First-principles data

Co2HfSi (No. 225)
functional: DFT (r2SCAN)
unit-cell volume (Z = 4): 207.4 Å³
volume per atom: 12.96 Å³

ordered In0.5Ga0.5P (No. 156)
functional: PET-MAD-S 1.6 (machine-learned potential)
unit cell volume (4 atoms): 91.80 Å³
volume per atom: 22.95 Å³

double perovskite Rb2AgSbCl6
functional: PET-MAD-S 1.6 (machine-learned potential)
unit cell volume (Z = 4): 1200 Å³
volume per atom: 29.99 Å³

YPd2As2 (No. 164)
functional: AM05
cell volume: 95.16 Å³
number of atoms in the cell: 5
volume per atom: 19.03 Å³